With spin-polarised G0W0 from r2SCAN (with r2SCAN+U's spin-orbit coupling added), we obtain for calcite-type VBO3 in R-3c (start: r²SCAN) a splitting of the conduction edge between the spins by G0W0 from r2SCAN with spin-orbit coupling of 1.32 eV and a margin from the conduction edge up to the lowest empty d level by G0W0 from r2SCAN with spin-orbit coupling of 0.00 eV.